Within r²SCAN, Rh2Be (I4/mmm) is found to have a magnetic moment of 0.0 Bohr magnetons per atom. LiCd2InSe4 (Cm) was studied in HSEsol, where its magnetic moment equals 0.0 Bohr magnetons per atom. lithium lutetium zinc fluoride (LiLuZnF6) (No. 149) was studied in r²SCAN, where its magnetic moment equals 0.0 Bohr magnetons per atom. rhenium iron cobalt boride (Re2FeCoB2) (No. 26) was studied in r²SCAN, where its magnetic moment equals 0.0 Bohr magnetons per atom. GaTeI (No. 31) was studied in PBE, where its magnetic moment equals 0.0 Bohr magnetons per atom. intermetallic LiCaAuPb (No. 216) was studied in r²SCAN, where its magnetic moment equals 0.0 Bohr magnetons per atom. lutetium nickel silicide (LuNi2Si) (No. 63) was studied in r²SCAN, where its magnetic moment equals 0.0 Bohr magnetons per atom. zircon-type bismuth vanadate was studied in r2SCAN+rVV10, where its magnetic moment equals 0.0 Bohr magnetons per atom. lanthanum nickel rhodium oxide (La2NiRhO6) (No. 14) was studied in r²SCAN (remark: the magnetic order is undecided), where its magnetic moment equals 0.3 Bohr magnetons per atom. Within r2SCAN+U, actinium nickel manganese oxide (Ac4NiMn3O12) (No. 83) is found to have a magnetic moment of 0.7 Bohr magnetons per atom. Within r²SCAN, Na2CdSiO4 (No. 121) is found to have a magnetic moment of 0.0 Bohr magnetons per atom. Within PBE, chromium manganese gallium nitride (CrMn2GaN) (No. 123) is found to have a magnetic moment of 0.5 Bohr magnetons per atom. palmierite (potassium lead sulfate) was studied in r²SCAN, where its magnetic moment equals 0.0 Bohr magnetons per atom. yttrium chloride (Y3Cl7) (No. 156) was studied in r2SCAN+D4, where its magnetic moment equals 0.0 Bohr magnetons per atom. BiAsO3 (No. 76) was studied in PBEsol, where its magnetic moment equals 0.0 Bohr magnetons per atom. Within r2SCAN+rVV10, rubidium phosphide (Rb2P3) (No. 69) is found to have a magnetic moment of 0.0 Bohr magnetons per atom.